Calculated properties

r2SCAN predicts that V13Al3 [Amm2] has a ⟨V_Bader⟩(V) of 13.8 Å³ and a ⟨V_Bader⟩(Al) of 15.1 Å³.

r2SCAN+U gives V2O3F3 [P1] a ⟨V_Bader⟩(V) of 6.7 Å³, a ⟨V_Bader⟩(O) of 14.6 Å³ and a ⟨V_Bader⟩(F) of 13.6 Å³.

r2SCAN+rVV10 predicts that Fr2KCu2Cl6 [C2/m] has a ⟨V_Bader⟩(Fr) of 44.1 Å³, a ⟨V_Bader⟩(K) of 20.3 Å³, a ⟨V_Bader⟩(Cu) of 15.0 Å³ and a ⟨V_Bader⟩(Cl) of 34.2 Å³.

r2SCAN gives MgNi6Zn6 [Immm] a ⟨V_Bader⟩(Mg) of 6.0 Å³, a ⟨V_Bader⟩(Ni) of 13.0 Å³ and a ⟨V_Bader⟩(Zn) of 13.7 Å³.

r2SCAN+rVV10 gives C24H24BN [I-42m] a ⟨V_Bader⟩(C) of 11.6 Å³, a ⟨V_Bader⟩(H) of 6.2 Å³, a ⟨V_Bader⟩(B) of 2.3 Å³ and a ⟨V_Bader⟩(N) of 15.7 Å³.

r2SCAN gives BaSi7P10 [P1] a ⟨V_Bader⟩(Ba) of 27.4 Å³, a ⟨V_Bader⟩(Si) of 8.9 Å³ and a ⟨V_Bader⟩(P) of 28.2 Å³.

r2SCAN+U gives SrV3O8 [C2/m] a ⟨V_Bader⟩(Sr) of 17.8 Å³, a ⟨V_Bader⟩(V) of 7.3 Å³ and a ⟨V_Bader⟩(O) of 16.0 Å³.

r2SCAN gives MnPt5Zn2 [I4/mmm] a ⟨V_Bader⟩(Mn) of 9.9 Å³, a ⟨V_Bader⟩(Pt) of 17.5 Å³ and a ⟨V_Bader⟩(Zn) of 9.9 Å³.

r2SCAN gives CsBaSbF6 [P3] a ⟨V_Bader⟩(Cs) of 33.0 Å³, a ⟨V_Bader⟩(Ba) of 24.5 Å³, a ⟨V_Bader⟩(Sb) of 16.2 Å³ and a ⟨V_Bader⟩(F) of 14.9 Å³.

r2SCAN+U predicts that Na5V7O14 [P1] has a ⟨V_Bader⟩(Na) of 8.0 Å³, a ⟨V_Bader⟩(V) of 7.6 Å³ and a ⟨V_Bader⟩(O) of 14.0 Å³.

r2SCAN predicts that CaIr2Zn4 [I4/mmm] has a ⟨V_Bader⟩(Ca) of 12.5 Å³, a ⟨V_Bader⟩(Ir) of 21.2 Å³ and a ⟨V_Bader⟩(Zn) of 13.6 Å³.

r2SCAN+rVV10 predicts that CsNbSBr4 [C2] has a ⟨V_Bader⟩(Cs) of 36.7 Å³, a ⟨V_Bader⟩(Nb) of 12.9 Å³, a ⟨V_Bader⟩(S) of 31.1 Å³ and a ⟨V_Bader⟩(Br) of 36.2 Å³.

r2SCAN+rVV10 gives CaGeS2 [P2_1/m] a ⟨V_Bader⟩(Ca) of 13.1 Å³, a ⟨V_Bader⟩(Ge) of 18.2 Å³ and a ⟨V_Bader⟩(S) of 28.2 Å³.

r2SCAN predicts that CsCl-type NdHg has a ⟨V_Bader⟩(Nd) of 22.9 Å³ and a ⟨V_Bader⟩(Hg) of 32.5 Å³.

r2SCAN gives ScZr3 [Pmm2] a ⟨V_Bader⟩(Sc) of 14.2 Å³ and a ⟨V_Bader⟩(Zr) of 26.8 Å³.

r2SCAN predicts that Sc2NbSi2 [P4/mbm] has a ⟨V_Bader⟩(Sc) of 11.2 Å³, a ⟨V_Bader⟩(Nb) of 22.1 Å³ and a ⟨V_Bader⟩(Si) of 23.1 Å³.